Calculated properties

Within DFT (r2SCAN), CaAg4As2 (No. 166) is found to have a permittivity at 633 nm (ε1) of 13 and a permittivity at 633 nm (ε2) of 21.
Within r2SCAN+rVV10, ReAsTeO7 (No. 7) is found to have a density of 5.24 g/cm³, an energy above competing phases of 26 meV/atom and a cohesive energy of 4.76 eV/atom.
Within r2SCAN+rVV10, W3MoSe4S4 (P-6m2) (at 600 K) is found to have a frequency below which heat is carried in 100 nm grains (50%) of 99 cm-1 and a frequency below which heat is carried in 100 nm grains (90%) of 142 cm-1.
NiB12H12 (No. 15) was studied in r2SCAN+rVV10, where its magnetisation equals 0.10 T.
Within r2SCAN+rVV10 with HSE06 band edges, a Ni_Cd center in Cd3BeTe4 (No. 121) (2a (0, 0, 0)) is found to have a zero phonon line (hole capture at charge -1) of 1.17 eV, a relaxation energy (hole capture at charge -1) of 0.17 eV, a mean phonon energy (hole capture at charge -1) of 24 meV, a lower bound on the Huang Rhys factor (hole capture at charge -1) of 7.2, a classical barrier to nonradiative capture (hole capture at charge -1) of 1.41 eV and an emission peak if radiative (hole capture at charge -1) of 0.99 eV.
ZrRuPdSi2 (I-4m2) was studied in DFT (PBEsol), where its formation energy equals -0.83 eV per atom.
Within DFT (r2SCAN), Y4AlGaSn4 (No. 59) (m/n superlattice, m = 2, n = 2) is found to have a formation energy of -0.67 eV per atom.
Within DFT (r2SCAN), NaBa3PaO6 (No. 167) is found to have a mean on site force constant (Na) of 48 N/m, a mean on site force constant (Ba) of 99 N/m, a mean on site force constant (Pa) of 483 N/m and a mean on site force constant (O) of 107 N/m.
Sc2Mg3Ru (No. 123) was studied in DFT (r2SCAN), where its mean Bader basin volume (Sc) equals 13.0 Å³, its mean Bader basin volume (Mg) equals 23.4 Å³ and its mean Bader basin volume (Ru) equals 29.7 Å³.
Sr2Mg16In (No. 8) (spin-orbit: if heavy) was studied in linear response in r2SCAN, where its electron-phonon coupling λ equals 0.26.
Within DFT (r2SCAN), Hf3TiRh4 (P4/mmm) is found to have a formation energy of -0.84 eV per atom.
Mn(CO3)2 (manganese(IV) carbonate) (No. 14) was studied in r2SCAN+U, where its effective density of valence states at 300 K equals 2.1e+20 per cm³, its distance to the next valence band of its spin equals 0.06 eV and its distance to the valence top of the other spin equals 0.04 eV.